Calculated properties

Compound  Symmetry  Functional  Remark  Formation enthalpy [eV atom⁻¹]  measured
Na12Sr2Ca(CN2)9  P-3m1  DFT (r2SCAN)  -  -0.73  -
NiAsO4  I41md, #109  r2SCAN+U  -  -1.19  -
HfVN2  Pmmn, #59  PET-OMat-S (machine-learned potential)  not the ground state  -1.40  -
BaMg2AuAg  I4mm, #107  PBEsol+D3(BJ)  doubtful: it includes the strain energy of another functional's geometry  -0.36  -
NbRu3Si4  R3, #146  BEEF-vdW  -  -0.53  -
Ga2Al2N3As  Pmm2, #25  hybrid DFT (HSE06)  -  -0.63  -
wurtzite indium antimonide  P63mc, #186  r2SCAN+rVV10  -  -0.19  InSb (zincblende, F-43m): formation enthalpy = -0.158 eV/atom (300 K)
Mg2Sn3O8  C2/m, #12  DFT (r2SCAN)  -  -2.12  -